compound & symmetry & system & theory & remark & result \\
\hline
ScSbSe$_3$ & P2$_1$/m, monoclinic & N substituting for Se (NSe), Wyck. 2e, frac. coords 0.78 0.25 0.51, defect's lowest-energy growth limit & r2SCAN+rVV10 with HSE06 band edges & - & formation energy ΔE$_f$ with the Fermi level at the center of the bandgap 1.49 eV \\
BaZrN$_2$ & I$\bar{4}$2d, tetragonal & - & SevenNet-0+D3(BJ) (machine-learned potential) & - & lowest optical-branch frequency at the BZ center (negative for an imaginary mode) 79.89 1/cm \\
YScO3 & Ia-3 & random alloy & r²SCAN & - & V/N 13.4 Å³ per atom \\
ordered FeS$_{0.5}$Te$_{0.125}$Se$_{0.375}$ & I4mm, tetragonal & under uniaxial strain of +3.6% in the [100] direction, other dimensions fixed & r2SCAN+D3(BJ) & - & mean NN distance 2.186 Å; minimum first-shell distance around Fe 2.127 Å; longest Fe bond length in the first coordination shell 2.644 Å \\
MgAu(110)/Y$_2$GeO$_5$(20$\bar{1}$) junction & - & - & r2SCAN+rVV10 & this method failed a lab check: work of separation & work of separation W$_{sep}$ 1.15 J m-2 \\
RuCuAl$_4$ & I4/mmm, tetragonal & - & r²SCAN & - & cell parameter a 6.032 Å; lattice constant c 5.409 Å \\
RbLiTiSe$_3$ & C2/c, monoclinic & - & r2SCAN+rVV10 & - & convex hull distance ΔE$_{hull}$ 17 meV per atom; E$_{coh}$ per atom 3.99 eV per atom; density ρ 4.04 g/cm^3 \\
CaAgCrCl$_6$ & P$\bar{3}$1c, trigonal & - & r2SCAN with spin–orbit coupling & - & spin part of the magnetisation 0.16 T \\
NaTlB$_2$Cl$_8$ & R$\bar{3}$, rhombohedral & - & r2SCAN+rVV10 & - & EFG tensor eigenvalue V$_{zz}$ for Na -0.131 ×10²¹ V/m²; (V$_{xx}$ − V$_{yy}$)/V$_{zz}$ at the Na site 0.00; absolute value of the nuclear quadrupole coupling constant of sodium 0.330 MHz; highest ν$_{NQR}$(Na) 0.165 MHz; EFG tensor eigenvalue V$_{zz}$ for Tl -1.42 ×10²¹ V/m²; (V$_{xx}$ − V$_{yy}$)/V$_{zz}$ at the Tl site 0.00 \\
ZnAlF$_5$·2H$_2$O & Imma, orthorhombic & - & r²SCAN & - & static relative permittivity 7.2 \\
Mg$_2$RhGeSi & C2/m, monoclinic & - & r²SCAN & - & ρλ figure of merit along the worst transport axis 34.7 ×10⁻¹⁶ Ω m² \\
LaYAl$_2$O$_6$ & P4/mmm, tetragonal & superlattice, 2/2 stacking & HSE & - & density ρ 6.060 g/cm^3; mean NN distance 2.008 Å; cell parameter a 3.726 Å; lattice constant c 14.91 Å; average distance from La to its 12 nearest neighbors 2.658 Å; average distance from Y to its 12 nearest neighbors 2.613 Å \\
SrCoRuAs$_2$ & I$\bar{4}$m2, tetragonal & - & r²SCAN & - & plasma frequency ω$_p$ 3.20 eV; Fermi velocity v$_F$ (rms) 4.30 ×10⁵ m/s; electrical resistivity times electron MFP 22.3 ×10⁻¹⁶ Ω m²; smallest principal plasma frequency 2.15 eV; Drude plasma energy (maximum over directions) 3.62 eV; ρ × λ (best axis) 18.4 ×10⁻¹⁶ Ω m² \\
ZrP$_2$S$_7$ & Fddd, orthorhombic & calculated at 600 K & r2SCAN+rVV10 & - & lattice thermal conductivity 1.1 W/(m K); monoisotopic lattice thermal conductivity 1.1 W/(m K); lattice thermal conductivity at a grain size of 100 nm 0.89 W/(m K); lattice heat diffusivity 0.67 mm²/s; constant-volume volumetric heat capacity ρc_v 1.65 MJ/(m³ K); heat-capacity-weighted mean anharmonic linewidth relative to frequency (%) 2.8 \\
V$_2$GaC MAX phase (10$\bar{1}$1) & - & - & r²SCAN & - & E$_{surf}$ 2.34 J m-2 \\
CuAg$_4$Au$_4$ & I4/mmm, tetragonal & - & r²SCAN & - & average interband dielectric loss factor ε″ over the 800–2500 nm band 19 \\